First-principles data

Task: estimate the r2SCAN result for Ge1 O2 Y3 in Immm, no. 71.
Answer: CIELAB lightness 63, a* 3, b* -1 and CIELAB chroma C* 3

Q: What does r2SCAN give for Ni6 Sb1 Sn1 in Pmm2, no. 25?
A: The CIELAB lightness is 78, the a* is -1, the b* is 12 and the CIELAB chroma C* is 12.

Task: estimate the r2SCAN result for Al1 In2 La1 Pd4 in R3̄m, no. 166.
Answer: CIELAB lightness 78, a* 8, b* 16 and CIELAB chroma C* 18

Task: estimate the r2SCAN result for B6 Hf1 Ti2 in P6/mmm, no. 191.
Answer: CIELAB lightness 79, a* -1, b* 5 and CIELAB chroma C* 5